Calculated properties

We ran r²SCAN + SOC on electrons in orthorhombic strontium magnesium tungsten nitride SrMg2WN4 (Pmn2_1, no. 31) and found that its 900 K Seebeck coefficient when doped to 1e+18 carriers per cubic centimeter is -633 μV K⁻¹, its 900 K Seebeck coefficient when doped to 1e+19 carriers per cubic centimeter is -435 μV K⁻¹, its 900 K Seebeck coefficient when doped to 1e+20 carriers per cubic centimeter is -242 μV K⁻¹ and its 900 K Seebeck coefficient when doped to 1e+21 carriers per cubic centimeter is -94 μV K⁻¹.

We ran r²SCAN + SOC on holes in t-Te (remark: The undoped crystal's own electrons and holes change the coefficient by 10 μV/K or more up to 10¹⁸ per cm³ at 300 K, up to 10¹⁹ at 600 K and up to 10²⁰ at 900 K, and the second set's often at heavier doping and lower temperature too. Those values hang on the gap, and on giving electrons and holes the same relaxation time. r2SCAN usually makes a gap too narrow. HSE06 gives these bands a gap of 0.37 eV) and found that its 900 K Seebeck coefficient when doped to 1e+18 carriers per cubic centimeter is 73 μV K⁻¹, its 900 K Seebeck coefficient when doped to 1e+19 carriers per cubic centimeter is 168 μV K⁻¹, its 900 K Seebeck coefficient when doped to 1e+20 carriers per cubic centimeter is 256 μV K⁻¹ and its 900 K Seebeck coefficient when doped to 1e+21 carriers per cubic centimeter is 113 μV K⁻¹.

When electrons in triclinic bismuth palladium oxide BiPd2O4 (P-1, no. 2) is calculated with HSE06 + SOC, the 900 K Seebeck coefficient when doped to 1e+18 carriers per cubic centimeter is 130 μV K⁻¹, the 900 K Seebeck coefficient when doped to 1e+19 carriers per cubic centimeter is 73 μV K⁻¹, the 900 K Seebeck coefficient when doped to 1e+20 carriers per cubic centimeter is -242 μV K⁻¹ and the 900 K Seebeck coefficient when doped to 1e+21 carriers per cubic centimeter is -154 μV K⁻¹.

We ran r²SCAN + SOC on electrons in monoclinic MgI2O6 (P2_1, no. 4) and found that its 900 K Seebeck coefficient when doped to 1e+18 carriers per cubic centimeter is -752 μV K⁻¹, its 900 K Seebeck coefficient when doped to 1e+19 carriers per cubic centimeter is -553 μV K⁻¹, its 900 K Seebeck coefficient when doped to 1e+20 carriers per cubic centimeter is -356 μV K⁻¹ and its 900 K Seebeck coefficient when doped to 1e+21 carriers per cubic centimeter is -162 μV K⁻¹.